Calculated properties

Formula; Symmetry; Theory; Re εr at 633 nm wavelength; ε″(633 nm)
Mg2RuGe; P63/mmc, hexagonal; r²SCAN; -2.9; 10
Ba2La4Sb3N2; I4/mmm; r2SCAN+rVV10; 8.7; 5.6
CaCuAgIn; F-43m, cubic; r²SCAN; -18; 12
cubic BaBiO3; Fm-3m, cubic; r²SCAN; 0.16; 2.4
PtAuSn4; P4/mmm, tetragonal; r²SCAN; -17; 24
ZrIrPdIn; F-43m; r²SCAN; 1.6; 15
MgSc4Se5; I4/m, tetragonal; r²SCAN; -2.4; 2.2
MoPd2Si3; Pmc21, orthorhombic; r²SCAN; 11; 18
Ta3Cr; Immm, orthorhombic; r²SCAN; 0.89; 21
PtAgIn4; P4/mmm, tetragonal; r²SCAN; -6.2; 17
Ca2Rh; C2/m; r²SCAN; -2.4; 14
Co4ZnAl5; P4/mmm, tetragonal; r²SCAN; 1.2; 19